DFT results

According to r2SCAN meta-GGA, Ti$_2$CuZn [Fm-3m] has a unit cell volume of 239.0 Å³ and a number of formula units Z of 4. According to r²SCAN+U, double perovskite La$_2$MgMnO$_6$ has a cell volume V of 234.0 Å³ and a number of atoms in the cell of 20. According to mBEEF, Ti$_2$ZnGe [I4/mmm] has a unit cell volume (Z = 2) of 120.8 Å³. According to r²SCAN+rVV10, C$_8$H$_{10}$BaN$_4$O$_8$ [P-1] has a unit cell volume of 590.9 Å³ and a number of atoms in the cell of 62.